Calculated properties

We ran r2SCAN+U on Ca2FeTaO6 in P21/c (at 300 K) and found that its cubic force at classical thermal amplitudes (% of harmonic) is 15, its percent 4-phonon contribution to τ⁻¹ of heat-carrying phonons is 7 and its 100 × κC/(κP + κC) is 12. When Na₂HgO₂ in #139 (at T = 300 K) is calculated with DFT-r2SCAN, the cubic force at classical thermal amplitudes (% of harmonic) is 20, the percent 4-phonon contribution to τ⁻¹ of heat-carrying phonons is 14 and the 100 × κC/(κP + κC) is 3. We ran DFT-r2SCAN on Ba₃P₆O₆N₈ in #147 (at T = 300 K) and found that its cubic force at classical thermal amplitudes (% of harmonic) is 13, its percent 4-phonon contribution to τ⁻¹ of heat-carrying phonons is 6 and its 100 × κC/(κP + κC) is 6. When Cu₃TaSe₂S₂ in #35 (at T = 600 K) is calculated with DFT-r2SCAN, the cubic force at classical thermal amplitudes (% of harmonic) is 27, the percent 4-phonon contribution to τ⁻¹ of heat-carrying phonons is 20 and the 100 × κC/(κP + κC) is 4.